Calculated properties

indium aluminum phosphide (In₃AlP₄) (space group P-43m, #215), phosphorus vacancy
functional: DD-RSH-CAM
remark: further charges may be stable
(3+/+) thermodynamic transition level above the valence band edge: 0.32 eV
(3+/+) thermodynamic transition level below the conduction band edge: 1.76 eV
(+/−) thermodynamic transition level above the valence band edge: 1.37 eV
(+/−) thermodynamic transition level below the conduction band edge: 0.70 eV

GeSiS₄ (space group I-4, #82), manganese at the germanium position
functional: HSE
(+/0) thermodynamic transition level above the valence band edge: 0.27 eV
(+/0) thermodynamic transition level below the conduction band edge: 3.31 eV
(0/−) thermodynamic transition level above the valence band edge: 1.05 eV
(0/−) thermodynamic transition level below the conduction band edge: 2.53 eV
(−/2−) thermodynamic transition level above the valence band edge: 2.17 eV
(−/2−) thermodynamic transition level below the conduction band edge: 1.41 eV

chalcopyrite copper gallium ditelluride, nitrogen at the tellurium position
functional: HSE
(0/−) thermodynamic transition level above the valence band edge: 0.03 eV
(0/−) thermodynamic transition level below the conduction band edge: 1.37 eV

Tl₃BS₃ (space group P2₁/m, #11), lead at the thallium position, 4f site at (0.28, 0.55, 0.67)
functional: HSE
(+/0) thermodynamic transition level above the valence band edge: 1.76 eV
(+/0) thermodynamic transition level below the conduction band edge: 0.00 eV

CdIn₄As₄Se (space group R3m, #160), arsenic antisite on the selenium site
functional: DD-RSH-CAM
(0/−) thermodynamic transition level above the valence band edge: 0.04 eV
(0/−) thermodynamic transition level below the conduction band edge: 0.49 eV

Sr2GaSbO6 (space group I4/m), Mg on Ga's site
functional: r2SCAN with HSE06 band edges
remark: further charges may be stable
(0/−) thermodynamic transition level above the valence band edge: 0.69 eV
(0/−) thermodynamic transition level below the conduction band edge: 2.54 eV

K₂AgSbS₄ (space group Pnn2, #34), interstitial hydrogen
functional: r2SCAN+rVV10 with HSE06 band edges
remark: further charges may be stable
(+/−) thermodynamic transition level above the valence band edge: 0.90 eV
(+/−) thermodynamic transition level below the conduction band edge: 1.30 eV

t-barium tin tetrafluoride, fluorine vacancy, on the 2c site with fractional coordinates (0.25, 0.25, 0.81)
functional: HSE
(+/0) thermodynamic transition level above the valence band edge: 3.65 eV
(+/0) thermodynamic transition level below the conduction band edge: 0.76 eV
(0/−) thermodynamic transition level above the valence band edge: 4.34 eV
(0/−) thermodynamic transition level below the conduction band edge: 0.07 eV

magnesium mercury sulfide (Mg₄HgS₅) (space group R3m, #160), fluorine at the sulfur position, site at 0 0 0.95, multiplicity 3, Wyckoff letter a
functional: r2SCAN with HSE06 band edges
remark: further charges may be stable
(+/−) thermodynamic transition level above the valence band edge: 1.24 eV
(+/−) thermodynamic transition level below the conduction band edge: 1.04 eV

glassy Mg₁₄.₂₉Al₂₈.₅₇O₅₇.₁₄, interstitial silver, site average
functional: HSE
remark: this method failed its lab check; a learned potential made the glass
(+/−) thermodynamic transition level above the valence band edge: 4.09 eV
(+/−) thermodynamic transition level below the conduction band edge: 1.08 eV

platinous sulfide (space group P4₂/m, #84), interstitial lithium
functional: DD-RSH-CAM
(+/0) thermodynamic transition level above the valence band edge: 1.14 eV
(+/0) thermodynamic transition level below the conduction band edge: 0.04 eV

yttrium zirconium oxide (Y₄Zr₃O₁₂) (space group P-1, #2), cobalt at the zirconium position, site at 0 0 0, multiplicity 1, Wyckoff letter a
functional: HSE
remark: further charges may be stable
(−/2−) thermodynamic transition level above the valence band edge: 2.71 eV
(−/2−) thermodynamic transition level below the conduction band edge: 3.12 eV

Hf₂ON₂ (space group P1, #1), interstitial hydrogen
functional: HSE
(+/−) thermodynamic transition level above the valence band edge: 2.22 eV
(+/−) thermodynamic transition level below the conduction band edge: 0.94 eV

beta-gallium sesquioxide (space group C2/m, #12), sulfur–germanium defect pair (S_{O}–Ge_{Ga})
functional: r²SCAN
(3+/+) thermodynamic transition level above the valence band edge: 0.22 eV

Ag₂AlBSe₄ (space group I-4, #82), magnesium at the aluminum position
functional: r2SCAN with HSE06 band edges
(0/−) thermodynamic transition level above the valence band edge: 0.21 eV
(0/−) thermodynamic transition level below the conduction band edge: 2.15 eV

indium gallium zinc oxide (space group P2/m, #10), lithium at the zinc position, alloy in an ordered configuration
functional: PBE0
(+/0) thermodynamic transition level above the valence band edge: 0.57 eV
(0/−) thermodynamic transition level above the valence band edge: 0.98 eV

antiperovskite Sr₃GeO (space group Pnma, #62), arsenic at the germanium position
functional: HSE
(+/0) thermodynamic transition level above the valence band edge: 0.73 eV
(+/0) thermodynamic transition level below the conduction band edge: 0.00 eV

Cu3P4S3Br3 (space group Pnma), Se on Br's site, site 8d at 0.2 0.05 0.84
functional: HSE
(0/−) thermodynamic transition level above the valence band edge: 1.22 eV
(0/−) thermodynamic transition level below the conduction band edge: 1.49 eV

potassium lithium aluminum phosphide (K₂LiAlP₂) (space group Ibam, #72), carbon at the phosphorus position
functional: HSE
(+/0) thermodynamic transition level above the valence band edge: 0.15 eV
(+/0) thermodynamic transition level below the conduction band edge: 2.49 eV
(0/−) thermodynamic transition level above the valence band edge: 1.04 eV
(0/−) thermodynamic transition level below the conduction band edge: 1.61 eV

Rb₃Pr₃P₄S₁₆ (space group P-1, #2), praseodymium interstitial
functional: r2SCAN+rVV10 with HSE06 band edges
remark: further charges may be stable; 4f levels left out
(−/3−) thermodynamic transition level above the valence band edge: 3.06 eV
(−/3−) thermodynamic transition level below the conduction band edge: 0.21 eV

HgZnS2 (space group Pmn21), Zn vacancy
functional: HSE
(2+/0) thermodynamic transition level above the valence band edge: 0.44 eV
(2+/0) thermodynamic transition level below the conduction band edge: 1.06 eV
(0/2−) thermodynamic transition level above the valence band edge: 0.70 eV
(0/2−) thermodynamic transition level below the conduction band edge: 0.79 eV

Zn₂GeSiP₄ (space group I-4, #82), carbon at the phosphorus position
functional: DD-RSH-CAM
(0/−) thermodynamic transition level above the valence band edge: 0.04 eV
(0/−) thermodynamic transition level below the conduction band edge: 1.92 eV

SrCuSeF (space group P4/nmm), Cu vacancy
functional: r2SCAN with HSE06 band edges
(0/−) thermodynamic transition level above the valence band edge: 0.11 eV
(0/−) thermodynamic transition level below the conduction band edge: 2.38 eV

Sr2CaO3 (space group P-3m1), N on O's site, site 2d at 1/3 2/3 0.85
functional: r2SCAN with HSE06 band edges
(+/0) thermodynamic transition level above the valence band edge: 1.20 eV
(+/0) thermodynamic transition level below the conduction band edge: 3.67 eV